Computed values

Compound & Symmetry & Theory & Computed E$_g$^dir − E$_g$ (DD-RSH-CAM) [eV] \\
\hline
MgNiIn$_4$Al$_4$F$_{30}$ & P-1 & DD-RSH-CAM with spin-orbit coupling & 0.03 \\